[LDA] SnSiO₄ (Cmmm, No. 65): conventional cell volume = 116.5 Å³, number of formula units Z = 2